Within DFT (r2SCAN), beta-SrCN2 in R-3m is found to have a lowest optical phonon frequency at Γ (imaginary shown as negative) of 207.0 cm⁻¹, an αV/3 (300 K) of 7.526 ppm/K, a linear thermal expansivity normal to the c-axis at 300 K of 12.62 ppm/K, a thermodynamic Grüneisen parameter γth at 300 K of 0.800, a heat capacity at 300 K under constant pressure of 70.36 J/(mol K) and an entropy at 298.15 K of 85.72 J/(mol K).
Within PET-OMAD-S (machine-learned potential), Sc2Te3 in C2/c is found to have a lowest optical phonon frequency at Γ (imaginary shown as negative) of 41.34 cm⁻¹, an αV/3 (300 K) of 16.34 ppm/K, a thermodynamic Grüneisen parameter γth at 300 K of 1.409, a heat capacity at 300 K under constant pressure of 122.50 J/(mol K) and an entropy at 298.15 K of 203.60 J/(mol K).
Within DFT-PBEsol, LaInSe2 in Amm2 is found to have a lowest optical phonon frequency at Γ (imaginary shown as negative) of 19.85 cm⁻¹, a heat capacity at 300 K under constant pressure of 99.64 J/(mol K) and an entropy at 298.15 K of 169.80 J/(mol K).
Within DFT-PBEsol, HfSnSe in P4/nmm is found to have a lowest optical phonon frequency at Γ (imaginary shown as negative) of 74.45 cm⁻¹, an αV/3 (300 K) of 10.95 ppm/K, a linear thermal expansivity normal to the c-axis at 300 K of 12.88 ppm/K, a linear expansion coefficient α∥c at 300 K of 7.098 ppm/K, a thermodynamic Grüneisen parameter γth at 300 K of 1.863 and a heat capacity at 300 K under constant pressure of 73.89 J/(mol K).